hexagonal Ba2Mg2GeSi (P-6m2) was studied in r²SCAN, where its distance to the next valence band equals 0.00 eV. monoclinic BaWN3 (P21/c) was studied in r²SCAN, where its distance to the next valence band equals 0.00 eV. Within r²SCAN+rVV10, tetragonal Ba4BiTe2Cl (I4/mmm) is found to have a distance to the next valence band of 0.00 eV. monoclinic LiSrInAs2 (C2/m) was studied in r²SCAN+rVV10, where its distance to the next valence band equals 0.24 eV. tetragonal SbOF3 (P42/mnm) was studied in r²SCAN+rVV10, where its distance to the next valence band equals 0.00 eV. Within r²SCAN+rVV10, rhombohedral iridium triiodide (R-3) is found to have a distance to the next valence band of 0.11 eV. trigonal CsSrSmCl6 (P-31c) was studied in r²SCAN+rVV10, where its distance to the next valence band equals 0.00 eV. monoclinic PbGaBrCl2 (P21/m) was studied in r²SCAN+rVV10, where its distance to the next valence band equals 0.24 eV. Within r²SCAN+rVV10, thiourea phase I (thiocarbamide) is found to have a distance to the next valence band of 0.20 eV. Within r²SCAN, rhombohedral Na3PdGa3O8 (R-3m) is found to have a distance to the next valence band of 0.00 eV. Within r²SCAN, triclinic Ag2Se2O7 (P-1) is found to have a distance to the next valence band of 0.04 eV. Within r²SCAN, Ba2SrTeO6 (C2/m) is found to have a distance to the next valence band of 0.02 eV. Within r²SCAN, rhombohedral NaCd4P3 (R-3m) is found to have a distance to the next valence band of 0.00 eV. orthorhombic RaLaCuS3 (Cmcm) was studied in r²SCAN+rVV10, where its distance to the next valence band equals 0.00 eV. Within r²SCAN+rVV10, tetragonal Ca2ZnO2Br2 (I4/mmm) is found to have a distance to the next valence band of 2.00 eV. Within r²SCAN, monoclinic TiRhSn (Cm) is found to have a distance to the next valence band of 0.38 eV.